First-principles data

Compound, Symmetry, System, Method, Remark, Result
CuAlSSe, "I212121, orthorhombic", "Ga_Al center, 1 in every 8 substituted", DFT-LDA, -, calculated largest energy gap near the Fermi level 1.064 eV; calculated highest occupied to lowest unoccupied eigenvalue gap 1.064 eV
ordered RbCuS0.5Te0.5, "Amm2, orthorhombic", "Sb_S center, 1 in every 6 substituted", hybrid DFT (HSE06), -, calculated largest energy gap near the Fermi level 1.242 eV; calculated highest occupied to lowest unoccupied eigenvalue gap 1.033 eV; total magnetic moment per cell 1 μB; maximum site-projected spin moment 0.258 μB
BSiPN4, R3, "neutral P vacancy, 49-atom cell", DFT-LDA, doubtful, calculated largest energy gap near the Fermi level 1.667 eV
Sr2CdAsSb, "Cmc21, orthorhombic", "Si_Sb center, 1 in every 6 substituted", DFT (r2SCAN), -, calculated largest energy gap near the Fermi level 0.578 eV; calculated highest occupied to lowest unoccupied eigenvalue gap 0.000 eV
TiN3Cl3, "P-1, triclinic", -, GW (G0W0@r2SCAN), -, calculated largest energy gap near the Fermi level 4.375 eV; calculated highest occupied to lowest unoccupied eigenvalue gap 4.375 eV
wurtz-stannite MgCu2SiSe4, -, -, HSEsol, -, calculated largest energy gap near the Fermi level 2.022 eV; calculated highest occupied to lowest unoccupied eigenvalue gap 2.022 eV
AgC4N3, "Ima2, orthorhombic", -, HSE06+D3(BJ), -, calculated largest energy gap near the Fermi level 4.728 eV; calculated highest occupied to lowest unoccupied eigenvalue gap 4.728 eV
Ga5Al2As2Sb5, "P1, triclinic", "Bi_Sb center (site 1 of 5), 1 in every 10 substituted", hybrid DFT (HSE06), -, calculated largest energy gap near the Fermi level 0.660 eV; calculated highest occupied to lowest unoccupied eigenvalue gap 0.660 eV
magnesium boride MgB4, "Pnma, orthorhombic", -, hybrid DFT (HSE06), -, calculated largest energy gap near the Fermi level 0.704 eV; calculated highest occupied to lowest unoccupied eigenvalue gap 0.704 eV
ordered ZnS0.25Se0.5Te0.25, "Cm, monoclinic", "As_S center, 1 in every 4 substituted", BLYP, -, calculated largest energy gap near the Fermi level 1.098 eV; calculated highest occupied to lowest unoccupied eigenvalue gap 0.000 eV
rubidium actinium lanthanum sulfide Rb2AcLaS4, "P2/m, monoclinic", "P_S center (next to 2 Ac, 1 La and 3 Rb), 1 in every 16 substituted", hybrid DFT (HSE06), -, calculated largest energy gap near the Fermi level 1.577 eV; calculated highest occupied to lowest unoccupied eigenvalue gap 1.232 eV; total magnetic moment per cell 1 μB; maximum site-projected spin moment 0.642 μB
barium osmium indium oxide Ba2OsInO6, "Fm-3m, cubic", "Na_Ba center, 1 in every 6 substituted", HSEsol, not the ground state, calculated largest energy gap near the Fermi level 1.434 eV; calculated highest occupied to lowest unoccupied eigenvalue gap 0.000 eV; total magnetic moment per cell 8 μB; maximum site-projected spin moment 1.581 μB